{"compound": "YNi9Si3", "space_group": "C2/m", "method": "r2SCAN", "electrons per atom (filled shells, Y 4d)": 2.3, "band centre from the Fermi level (filled shells, Y 4d) [eV]": -3.20, "electrons per atom (filled shells, Ni 3d)": 8.9, "band centre from the Fermi level (filled shells, Ni 3d) [eV]": -2.10, "electrons per atom (filled shells, Si 3p)": 3.1, "band centre from the Fermi level (filled shells, Si 3p) [eV]": -5.04}
{"compound": "IrMgNa2O4", "space_group": "P2/m", "method": "r2SCAN", "electrons per atom (filled shells, Ir 5d)": 6.8, "band centre from the Fermi level (filled shells, Ir 5d) [eV]": -3.41, "electrons per atom (filled shells, O 2p)": 5.2, "band centre from the Fermi level (filled shells, O 2p) [eV]": -4.00}
{"compound": "FeRbCsBr4", "space_group": "P-1", "method": "r2SCAN+U+rVV10", "electrons per atom (filled shells, Cs 5p)": 6.0, "band centre from the valence band top (filled shells, Cs 5p) [eV]": -7.40, "electrons per atom (filled shells, Rb 4p)": 6.0, "band centre from the valence band top (filled shells, Rb 4p) [eV]": -9.97, "electrons per atom (filled shells, Fe 3d)": 6.3, "band centre from the valence band top (filled shells, Fe 3d) [eV]": -3.70}
{"compound": "BaPO3F", "space_group": "P21/c", "method": "r2SCAN", "electrons per atom (filled shells, F 2p)": 5.6, "band centre from the valence band top (filled shells, F 2p) [eV]": -5.34}
{"compound": "GaAu4Y", "space_group": "P2/m", "method": "r2SCAN", "electrons per atom (filled shells, Ga 4p)": 2.2, "band centre from the Fermi level (filled shells, Ga 4p) [eV]": -4.30}
{"compound": "Mg3Au", "space_group": "P63/mmc", "method": "r2SCAN", "electrons per atom (filled shells, Au 5d)": 9.8, "band centre from the Fermi level (filled shells, Au 5d) [eV]": -5.21}
{"compound": "Al2ZnMg", "space_group": "Pnma", "method": "r2SCAN", "electrons per atom (filled shells, Zn 3d)": 9.9, "band centre from the Fermi level (filled shells, Zn 3d) [eV]": -8.25, "electrons per atom (filled shells, Al 3p)": 2.8, "band centre from the Fermi level (filled shells, Al 3p) [eV]": -3.75}
{"compound": "CoSrAsO6", "space_group": "P312", "method": "r2SCAN+U", "electrons per atom (filled shells, Co 3d)": 6.8, "band centre from the valence band top (filled shells, Co 3d) [eV]": -4.29, "electrons per atom (filled shells, As 4s)": 0.6, "band centre from the valence band top (filled shells, As 4s) [eV]": -8.80, "electrons per atom (filled shells, As 4p)": 1.1, "band centre from the valence band top (filled shells, As 4p) [eV]": -5.04}
{"compound": "Ir3CoFe", "space_group": "R3m", "method": "r2SCAN", "electrons per atom (filled shells, Fe 3d)": 6.6, "band centre from the Fermi level (filled shells, Fe 3d) [eV]": -3.18, "electrons per atom (filled shells, Co 3d)": 7.7, "band centre from the Fermi level (filled shells, Co 3d) [eV]": -2.73, "electrons per atom (filled shells, Ir 5d)": 7.9, "band centre from the Fermi level (filled shells, Ir 5d) [eV]": -3.70}
{"compound": "Hg2RaF8", "space_group": "I422", "method": "r2SCAN", "electrons per atom (filled shells, Hg 5d)": 9.5, "band centre from the valence band top (filled shells, Hg 5d) [eV]": -5.17, "electrons per atom (filled shells, F 2p)": 5.6, "band centre from the valence band top (filled shells, F 2p) [eV]": -2.27}
{"compound": "Al8Zr3Hf", "space_group": "R3m", "method": "r2SCAN", "electrons per atom (filled shells, Hf 5d)": 3.1, "band centre from the Fermi level (filled shells, Hf 5d) [eV]": -1.93, "electrons per atom (filled shells, Zr 4d)": 3.2, "band centre from the Fermi level (filled shells, Zr 4d) [eV]": -1.79, "electrons per atom (filled shells, Al 3p)": 2.3, "band centre from the Fermi level (filled shells, Al 3p) [eV]": -3.86}
{"compound": "Pu3BaCs4O12", "space_group": "R-3", "method": "r2SCAN+U", "electrons per atom (filled shells, Pu 5f)": 4.8, "band centre from the valence band top (filled shells, Pu 5f) [eV]": -2.03, "electrons per atom (filled shells, O 2p)": 4.6, "band centre from the valence band top (filled shells, O 2p) [eV]": -2.44}
{"compound": "C15 Zn2Mg", "space_group": "Fd-3m", "method": "r2SCAN", "electrons per atom (filled shells, Zn 3d)": 10, "band centre from the Fermi level (filled shells, Zn 3d) [eV]": -8.06}
{"compound": "EuSbO4", "space_group": "P2_1/c", "method": "r2SCAN", "electrons per atom (filled shells, Sb 5p)": 1.1, "band centre from the valence band top (filled shells, Sb 5p) [eV]": -5.04, "electrons per atom (filled shells, O 2p)": 5.0, "band centre from the valence band top (filled shells, O 2p) [eV]": -2.63}
{"compound": "TiTaNbRh", "space_group": "P4mm", "method": "r2SCAN", "electrons per atom (filled shells, Rh 4d)": 8.3, "band centre from the Fermi level (filled shells, Rh 4d) [eV]": -3.36}
{"compound": "ScCe3Rb4Se8", "space_group": "R-3m", "method": "r2SCAN+rVV10", "electrons per atom (filled shells, Se 4p)": 4.8, "band centre from the valence band top (filled shells, Se 4p) [eV]": -2.75}
{"compound": "Ti2PS2", "space_group": "R-3m", "method": "r2SCAN+rVV10", "electrons per atom (filled shells, Ti 3d)": 2.8, "band centre from the Fermi level (filled shells, Ti 3d) [eV]": -3.37, "electrons per atom (filled shells, P 3p)": 3.9, "band centre from the Fermi level (filled shells, P 3p) [eV]": -4.15, "electrons per atom (filled shells, S 3p)": 4.5, "band centre from the Fermi level (filled shells, S 3p) [eV]": -3.41}
{"compound": "N2H10In2B2P4O18", "space_group": "P-1", "method": "r2SCAN", "electrons per atom (filled shells, O 2p)": 5.0, "band centre from the valence band top (filled shells, O 2p) [eV]": -2.76}
{"compound": "Ga3Ag4", "space_group": "R-3", "method": "r2SCAN", "electrons per atom (filled shells, Ag 4d)": 9.8, "band centre from the Fermi level (filled shells, Ag 4d) [eV]": -5.45, "electrons per atom (filled shells, Ga 4s)": 1.4, "band centre from the Fermi level (filled shells, Ga 4s) [eV]": -6.30, "electrons per atom (filled shells, Ga 4p)": 2.3, "band centre from the Fermi level (filled shells, Ga 4p) [eV]": -3.71}
{"compound": "La2SbO5F", "space_group": "P2_1/c", "method": "r2SCAN", "electrons per atom (filled shells, La 5d)": 1.1, "band centre from the valence band top (filled shells, La 5d) [eV]": -2.50, "electrons per atom (filled shells, La 4f)": 0.2, "band centre from the valence band top (filled shells, La 4f) [eV]": -1.64, "electrons per atom (filled shells, Sb 5s)": 0.7, "band centre from the valence band top (filled shells, Sb 5s) [eV]": -7.24}
{"compound": "lanthanum nickel carbide", "space_group": "Amm2", "method": "r2SCAN", "electrons per atom (filled shells, C 2p)": 3.2, "band centre from the Fermi level (filled shells, C 2p) [eV]": -5.20}
{"compound": "C18H34Ge4S2", "space_group": "P-1", "method": "r2SCAN+rVV10", "electrons per atom (filled shells, H 1s)": 0.6, "band centre from the valence band top (filled shells, H 1s) [eV]": -5.15, "electrons per atom (filled shells, S 3p)": 3.9, "band centre from the valence band top (filled shells, S 3p) [eV]": -4.01}
{"compound": "Pt4NiSr2Ge3", "space_group": "P-4m2", "method": "r2SCAN", "electrons per atom (filled shells, Ge 4p)": 3.0, "band centre from the Fermi level (filled shells, Ge 4p) [eV]": -3.79}
{"compound": "Co6GaB2", "space_group": "Immm", "method": "r2SCAN", "electrons per atom (filled shells, Co 3d)": 7.8, "band centre from the Fermi level (filled shells, Co 3d) [eV]": -2.50, "electrons per atom (filled shells, Ga 4s)": 1.2, "band centre from the Fermi level (filled shells, Ga 4s) [eV]": -8.13, "electrons per atom (filled shells, Ga 4p)": 2.6, "band centre from the Fermi level (filled shells, Ga 4p) [eV]": -4.50}
{"compound": "Rb2UOCl5", "space_group": "I4mm", "method": "r2SCAN+U", "electrons per atom (filled shells, O 2p)": 4.3, "band centre from the valence band top (filled shells, O 2p) [eV]": -2.67, "electrons per atom (filled shells, Cl 3p)": 5.4, "band centre from the valence band top (filled shells, Cl 3p) [eV]": -2.17}
{"compound": "GeIrSe", "space_group": "P2_1", "method": "r2SCAN", "electrons per atom (filled shells, Se 4p)": 4.2, "band centre from the valence band top (filled shells, Se 4p) [eV]": -4.16}
{"compound": "InNi2Dy4Ge4", "space_group": "C2/m", "method": "r2SCAN", "electrons per atom (filled shells, In 5p)": 2.1, "band centre from the Fermi level (filled shells, In 5p) [eV]": -2.94, "electrons per atom (filled shells, Ge 4s)": 1.3, "band centre from the Fermi level (filled shells, Ge 4s) [eV]": -8.97, "electrons per atom (filled shells, Ge 4p)": 3.0, "band centre from the Fermi level (filled shells, Ge 4p) [eV]": -2.94}
{"compound": "KHSi2O5", "space_group": "Pnma", "method": "r2SCAN", "electrons per atom (filled shells, K 3p)": 6.0, "band centre from the valence band top (filled shells, K 3p) [eV]": -10.70, "electrons per atom (filled shells, H 1s)": 0.4, "band centre from the valence band top (filled shells, H 1s) [eV]": -5.77, "electrons per atom (filled shells, Si 3p)": 0.9, "band centre from the valence band top (filled shells, Si 3p) [eV]": -4.38}
{"compound": "Rb5OBr", "space_group": "C2/c", "method": "r2SCAN+rVV10", "electrons per atom (filled shells, Rb 4p)": 6.0, "band centre from the Fermi level (filled shells, Rb 4p) [eV]": -13.10, "electrons per atom (filled shells, O 2p)": 5.4, "band centre from the Fermi level (filled shells, O 2p) [eV]": -1.89, "electrons per atom (filled shells, Br 4p)": 5.7, "band centre from the Fermi level (filled shells, Br 4p) [eV]": -4.75}
{"compound": "Ni9GaSi2", "space_group": "P4/mmm", "method": "r2SCAN", "electrons per atom (filled shells, Ni 3d)": 8.8, "band centre from the Fermi level (filled shells, Ni 3d) [eV]": -2.12, "electrons per atom (filled shells, Ga 4s)": 1.3, "band centre from the Fermi level (filled shells, Ga 4s) [eV]": -7.36, "electrons per atom (filled shells, Ga 4p)": 2.5, "band centre from the Fermi level (filled shells, Ga 4p) [eV]": -4.39}
{"compound": "CuCmOTe", "space_group": "P4/nmm", "method": "r2SCAN", "electrons per atom (filled shells, O 2p)": 4.8, "band centre from the valence band top (filled shells, O 2p) [eV]": -4.65, "electrons per atom (filled shells, Te 5s)": 1.7, "band centre from the valence band top (filled shells, Te 5s) [eV]": -11.91, "electrons per atom (filled shells, Te 5p)": 4.7, "band centre from the valence band top (filled shells, Te 5p) [eV]": -3.43}
{"compound": "MnBa2S3F2", "space_group": "Pnma", "method": "r2SCAN", "electrons per atom (filled shells, F 2p)": 5.8, "band centre from the valence band top (filled shells, F 2p) [eV]": -4.47}